Computed values

Boltzmann equation in r2SCAN run on MgZrN₂ (R3̄m), temperature: 300 finished: mean phonon thermal conductivity at 300 K calculated with the r2SCAN functional = 15.7 W/m-K, κ_lat along the lowest-conductivity axis (T = 300 K, BTE, r²SCAN) = 10.53 W/m-K, r2SCAN Boltzmann-transport lattice thermal conductivity anisotropy (highest/lowest direction) at 300 K = 1.74, mean phonon Γ/ω at 300 K (r2SCAN BTE) = 1.98 %, relative coherence contribution to the lattice thermal conductivity at 300 K (BTE, r2SCAN) = 1.76 %
Boltzmann equation in r2SCAN run on B₂O₃ (boron trioxide) (Cc), temperature: 300 finished: mean phonon thermal conductivity at 300 K calculated with the r2SCAN functional = 92.1 W/m-K, κ_lat along the lowest-conductivity axis (T = 300 K, BTE, r²SCAN) = 78.56 W/m-K, r2SCAN Boltzmann-transport lattice thermal conductivity anisotropy (highest/lowest direction) at 300 K = 1.40, mean phonon Γ/ω at 300 K (r2SCAN BTE) = 0.39 %, relative coherence contribution to the lattice thermal conductivity at 300 K (BTE, r2SCAN) = 0.25 % [expt.: B2O3 (amorphous): thermal conductivity 0.52 W/(m K) (298 K, hot-wire)]
Boltzmann equation in r2SCAN run on Os₂ZrSn (Fm3̄m), temperature: 300 finished: mean phonon thermal conductivity at 300 K calculated with the r2SCAN functional = 23.3 W/m-K, κ_lat along the lowest-conductivity axis (T = 300 K, BTE, r²SCAN) = 23.28 W/m-K, r2SCAN Boltzmann-transport lattice thermal conductivity anisotropy (highest/lowest direction) at 300 K = 1.00, mean phonon Γ/ω at 300 K (r2SCAN BTE) = 0.32 %, relative coherence contribution to the lattice thermal conductivity at 300 K (BTE, r2SCAN) = 0.67 %
Boltzmann equation in r2SCAN run on NaCl-type barium polonide, temperature: 300 finished: mean phonon thermal conductivity at 300 K calculated with the r2SCAN functional = 5.58 W/m-K, κ_lat along the lowest-conductivity axis (T = 300 K, BTE, r²SCAN) = 5.58 W/m-K, r2SCAN Boltzmann-transport lattice thermal conductivity anisotropy (highest/lowest direction) at 300 K = 1.00, mean phonon Γ/ω at 300 K (r2SCAN BTE) = 1.10 %, relative coherence contribution to the lattice thermal conductivity at 300 K (BTE, r2SCAN) = 1.00 %